Calculated properties

intermetallic SrAu₂Al [Pnma]; r2SCAN; unscreened Drude plasma energy: 3.64 eV; minimum Drude plasma frequency over polarization directions: 3.18 eV; energy of the lowest-lying plasmon: 8.99 eV; localised surface plasmon Q factor (−ε1/ε2) for 633 nm light: 0.51; fraction of incident sunlight absorbed by an opaque specimen: 35 %; luminous transmittance T_lum for a 10 nm thin film: 31 %
intermetallic ErTi₂Ga₄ [I4/mmm]; r2SCAN; rate of change of the top mode's frequency with pressure: 5.1 cm-1/GPa; Grüneisen parameter of the highest-frequency mode: 1.87; minimum Grüneisen coefficient of vibrational modes with wavenumbers of at least 50 cm-1: 1.16; bulk modulus B: 104 GPa
YZnAsO (112̄0) surface [R3̄m], 3.9 Å film; r2SCAN+D3(BJ)-ATM; surface electron affinity χ: 2.94 eV
calcium tin oxide (Ca₆SnO₈) [Fm3̄m]; r2SCAN; band center of the strongest IR absorption: 305 cm^-1; infrared intensity IIR of the strongest IR-active phonon: 5528 km/mol; sum of infrared (IR) band intensities: 9727 km/mol; highest LO frequency of the IR-active modes: 583 cm^-1